First-principles data

We ran r²SCAN+rVV10 on Sc8Sb7Te in No. 225 and found that its total magnetic moment is 0.00 μB/formula unit.
We ran r²SCAN+rVV10 on CsLi2Cl3 in No. 60 and found that its net moment is 0.00 μB per formula unit.
When KScTe2 in No. 166 is calculated with r²SCAN+rVV10, the magnetic moment is 0.00 μB/formula unit.
When Mo4NiP in No. 124 is calculated with r2SCAN meta-GGA, the total spin moment is 0.00 μB per formula unit.
We ran HSE06 hybrid DFT on MnHgSeTe in No. 156 (remark: not the ground state) and found that its total magnetic moment per formula unit is 5.0 μB.
We ran HSE06 hybrid DFT on antiferroelectric sodium cyanide and found that its magnetic moment is 0.00 μB/formula unit.
We ran r²SCAN+U on K2GeO3 in Cmc21 and found that its net moment per formula unit is 0.00 μB.
We ran r2SCAN meta-GGA on Sr4La4Al6WSiO24 in No. 99 and found that its net magnetic moment is 0.00 μB per formula unit.
We ran DFT (PBEsol) on inverse spinel ferroferric oxide (remark: not the ground state) and found that its net moment is 12.86 μB per formula unit.
We ran r²SCAN+U on K2FeIrO6 in Fm-3m and found that its net magnetic moment is 0.00 μB per formula unit.
We ran r²SCAN+rVV10 on Ti2O3(OH)2·2H2O in No. 8 and found that its net moment is 0.00 μB per formula unit.
When potassium tetraselenotungstate in No. 62 is calculated with r²SCAN+rVV10, the magnetic moment per formula unit is 0.00 μB.
We ran r²SCAN0 on Sr4Ca11TiO16 in No. 139 (remark: the magnetic order is undecided) and found that its magnetic moment per formula unit is 0.00 μB.
When iron monoboride in No. 141 is calculated with DFT-LDA (remark: the magnetic order is undecided), the magnetic moment is 1.23 μB per formula unit.
We ran r2SCAN meta-GGA on Gd2MnAlO6 in No. 148 (remark: another spin order may be lower) and found that its magnetic moment is 18.0 μB per formula unit.
We ran DFT (PBEsol) on MnFePt2 in No. 119 and found that its magnetic moment is 0.48 μB per formula unit.